{"formula": "Ta3Ti3Ir2 intermetallic", "sg": "No. 155", "case": "on the lattice of Zr3Ti3Ir2", "xc": "HSE06", "density of states within about 0.2 eV of the Fermi energy [states/eV per atom]": 0.635}
{"formula": "ordered W0.375Mo0.625", "sg": "No. 123", "case": "on the lattice of W3Cr5", "xc": "GGA-PBEsol", "density of states within about 0.2 eV of the Fermi energy [states/eV per atom]": 0.531}
{"formula": "Ni3Au intermetallic", "sg": "No. 194", "xc": "HSEsol", "density of states within about 0.2 eV of the Fermi energy [states/eV per atom]": 0.280, "spin polarization around the Fermi energy [%]": -12.24, "maximum spin magnetic moment on a single atom [μB]": 0.985}
{"formula": "CaCu2P2", "sg": "I4/mmm", "xc": "r²SCAN", "density of states within about 0.2 eV of the Fermi energy [states/eV per atom]": 0.273}